First-principles data

Zn5CuZr6 [Immm, orthorhombic]
functional: r2SCAN meta-GGA
remark: metallic, and in good metals electrons carry most of the heat
bulk modulus divided by modulus of rigidity: 2.72
vl: 4.90 km s⁻¹
vt: 2.44 km s⁻¹
vm: 2.73 km s⁻¹
θ_Debye: 309 K
minimum lattice thermal conductivity: 0.79 W m⁻¹ K⁻¹